Computed values

When CsMgAcF6 (Imma) is calculated with r2SCAN, the F 2p PDOS per atom integrated over occupied states is 5.7 and the centre of gravity of the occupied F 2p states with respect to the top of the valence band is -1.19 eV.

We ran r²SCAN+U+rVV10 shifted to the HSE06 gap on Cs3RbCo2Cl8 (P-3m1) and found that its E_onset (direct absorption, α = 1/μm) is 4.74 eV, its computed optical absorption onset relative to Eg is 0.08 eV, its E_onset (direct absorption, α = 10/μm) is 5.03 eV, its α_dir(589 nm) is 0.00 per μm and its ideal solar cell efficiency η (thickness L = 0.5 μm, direct absorption) is 0.0 %.